| formula | space group | system | method | remark | result |
|---|---|---|---|---|---|
| ErAuSn | P63mc | - | hybrid DFT (HSE06) | - | theoretical band gap 0.00 eV |
| C10H7BrN2O2 | P-1 | - | r²SCAN+rVV10 | - | distance to the next valence band 0.27 eV |
| LaBiO3 | R-3 | - | DFT (r2SCAN) | - | nearest neighbours (Bi–O) 2.19 Å; nearest neighbours (La–O) 2.37 Å |
| Sc3C4 | P4/mmm | - | DFT (r2SCAN) | - | theoretical band gap 0.00 eV |
| Er3Fe2C3(101) surface | Pnma | - | DFT (r2SCAN) | - | surface energy 1.38 J/m² |
| I4/mmm WSi2(001)/I4/mmm ZrAl3(001) junction | - | - | r²SCAN+rVV10 | - | work of separation 3.26 J/m²; shortest distance across 2.51 Å; contact potential 0.403 eV |
| FeMo2O8(O2) | P-1 | - | r²SCAN+rVV10 | may be too low, without LO-TO splitting | highest phonon frequency 1598 cm-1 |
| LaUO2Cl2 | P4mm | evaluated at temperature T = 300 K | r²SCAN+U | - | lattice thermal conductivity 3.4 W/(m K); isotopically pure lattice thermal conductivity 3.4 W/(m K); lattice thermal conductivity in 100 nm grains 2.9 W/(m K); lattice thermal diffusivity 1.8 mm²/s; isochoric heat capacity 1.93 MJ/(m³ K); heat capacity weighted anharmonic linewidth percent of frequency 2.6 |